{"compound": "wurtzite CdSe", "system": "Se self-interstitial (Se_i)", "method": "r2SCAN+rVV10 with HSE06 band edges", "unpaired electrons (charge +1)": 1, "unpaired electrons (charge 0)": 0.00}
{"compound": "AgI3O8", "space_group": "Pnc2", "system": "interstitial Cu", "method": "r2SCAN with HSE06 band edges", "unpaired electrons (charge +2)": 1, "unpaired electrons (charge +1)": 0.00, "unpaired electrons (charge -1)": 0.00}
{"compound": "amorphous 70.1SiO2·18.2Na2O·11.7B2O3", "method": "r2SCAN with HSE06's shift", "remark": "a learned potential made the glass", "computed Tauc gap [eV]": 6.51, "refractive index at 633 nm": 1.487}
{"compound": "MgGeN2(100)/monoclinic HfO2(10-1) heterojunction", "method": "r2SCAN+rVV10 with HSE06 band edges", "valence offset (film less substrate) [eV]": 0.98, "conduction offset (film less substrate) [eV]": -0.52}
{"compound": "Y3Co (001)", "space_group": "Pnma", "system": "outermost layer Co, subsurface Y", "method": "r2SCAN", "moment within spheres of topmost atoms (Co) [μB]": 0.14}
{"compound": "cubic CdSe(100)/RuSe2(100) heterojunction", "method": "r2SCAN+rVV10 with HSE06 band edges", "valence offset (film less substrate) [eV]": -0.678, "conduction offset (film less substrate) [eV]": -0.514}
{"compound": "CsSbClF3 (112)", "space_group": "I-42m", "system": "outermost layer half a layer of Cl, subsurface 2 Cs and, on the other side, outermost layer half a layer of Cl, subsurface Cs", "method": "r2SCAN", "mean surface energy [J/m²]": 0.14, "mean tensile surface stress averaged over directions [N/m]": 0.1}
{"compound": "ScRhPdBi", "space_group": "F-43m", "method": "r2SCAN", "unscreened plasma energy of free electrons [eV]": 4.66, "lowest plasmon [eV]": 12.92, "sunlight absorbed by an opaque piece [%]": 48, "daylight through a 10 nm film [%]": 29, "mean interband ε2 from 800 to 2500 nm": 17}